Compound; Symmetry; Functional; Result
rock-salt titanium(IV) carbide; -; PET-OMat-S (machine-learned potential); conventional cell volume (8 atoms) 81.60 Å³
Sc3AlSi2; No. 63; DFT-r2SCAN; conventional cell volume (24 atoms) 457.4 Å³
MnFe3; No. 221; DFT-r2SCAN; conventional cell volume (Z = 1) 47.32 Å³
AuAgIn; No. 216; RPBE; "conventional cell volume 285.8 Å³; number of atoms in the cell 12"
L12 Pt3Sn; -; MACE-MPA-0 (machine-learned potential); "conventional cell volume 66.82 Å³; number of formula units Z 1"
gadolinium oxide fluoride; No. 129; DFT-r2SCAN; "conventional cell volume 84.18 Å³; number of formula units Z 2; volume per atom 14.03 Å³"
Ga2AlP2As; No. 8; GFN1-xTB (tight binding); "conventional cell volume 537.3 Å³; number of formula units Z 4"
SrAuZn; No. 62; DFT-r2SCAN; "conventional cell volume 284.0 Å³; number of formula units Z 4"
Y3O3SCl; No. 166; DFT-r2SCAN; "conventional cell volume (hexagonal axes) 852.5 Å³; number of atoms in the cell 48"
Pt4Pd4Ga; No. 139; DFT-HSE06; "conventional cell volume (Z = 2) 266.7 Å³; volume per atom 14.81 Å³"
La3Cu4In4; I-43m; PET-OMat-S (machine-learned potential); "conventional cell volume 515.8 Å³; number of atoms in the cell 22"
Nb4WSi3; I4/mcm; DFT-r2SCAN; conventional cell volume (32 atoms) 500.2 Å³
ferroelectric tin hexathiohypodiphosphate; -; MS2; "conventional cell volume (Z = 2) 475.2 Å³; volume per atom 23.76 Å³"
YXeBr3; No. 214; r2SCAN+rVV10; "conventional cell volume (40 atoms) 1538 Å³; volume per atom 38.45 Å³"
TaSb2PO10; No. 38; PET-OMat-S (machine-learned potential); "conventional cell volume 423.5 Å³; number of formula units Z 2"
BaRhCuSb2; No. 129; DFT-r2SCAN; "conventional cell volume 235.0 Å³; number of atoms in the cell 10"
Sn5Pb3Si2; No. 8; DFT-r2SCAN; conventional cell volume (20 atoms) 671.2 Å³
InGa5As6; No. 156; DFT-HSE06; "conventional cell volume 286.1 Å³; number of atoms in the cell 12"
C12H12FeO6; P21/c; r2SCAN+rVV10; "conventional cell volume 574.1 Å³; number of formula units Z 2"
TlFe3(SO4)2(OH)6; R-3m; DFT-r2SCAN; "conventional cell volume (hexagonal axes, 78 atoms) 822.9 Å³; volume per atom 10.55 Å³"
Zr4N; No. 65; r2SCAN+rVV10; "conventional cell volume 194.4 Å³; number of atoms in the cell 10"
H3POF6; No. 146; DFT-PBE; conventional cell volume (hexagonal axes, Z = 3) 429.3 Å³
C49 hafnium disilicide; -; DFT-r2SCAN; "conventional cell volume 194.4 Å³; number of formula units Z 4"
HfPdCuIn; No. 216; r2SCAN+rVV10; "conventional cell volume 265.9 Å³; number of formula units Z 4"